First-principles data

According to r2SCAN meta-GGA, CaZnOS (P63mc) has a volume of the unit cell (8 atoms) of 138.0 Å³.
At the DFT-LDA level, Pd₂PuSi₂ (I4/mmm, no. 139) shows a volume of the unit cell of 161.7 Å³ and a number of atoms in the cell of 10.